[r2SCAN with HSE06 band edges] yttrium cyanamide (R-3c, no. 167), sulfur at the nitrogen position (S(N)): FWHM at 300 K of the luminescence from hole capture by a centre of charge -1 = 0.69 eV